Calculations on KCdSeF [P6<sub>3</sub>mc, No. 186] with r2SCAN+rVV10 shifted to the HSE06 gap yield a calculated absorption onset relative to the band gap of 0.01 eV, an E<sub>onset</sub> (direct absorption, α = 10/μm) of 3.09 eV, an absorption coefficient at 589 nm from direct transitions of 0.00 per μm and an ideal solar conversion efficiency of a 0.5 micron thick PV cell without phonon-assisted absorption of 10.8 %.

Calculations on AgMgZn4 [P-6] with MACE-MPA-0 (machine-learned potential) (remark: doubtful: the cell and its end members may not have kept one structure) yield an alloy formation enthalpy from the P-62m parent compounds AgZn<sub>5</sub> and AgMg<sub>5</sub> of -40.02 meV/atom.

With r2SCAN+rVV10, we obtain for I4/mmm Sr4As2O(101) on P42/mnm SnO2(101), fit 2 a work of separation of 1.65 J/m2, a minimum distance across the interface d<sub>min</sub> of 2.39 Å and a dipole-induced potential shift at the interface of -2.92 eV.

With r2SCAN+SOC, we obtain for valence-band holes in yttrium silver scandium oxide (YAg<sub>2</sub>ScO<sub>4</sub>) [P-3m1, No. 164] a maximum S²σ/τ at 300 K of 35 ×10¹⁰ W/(m K² s), a maximum S²σ/τ at 600 K of 60 ×10¹⁰ W/(m K² s) and a maximum S²σ/τ at 900 K of 74 ×10¹⁰ W/(m K² s).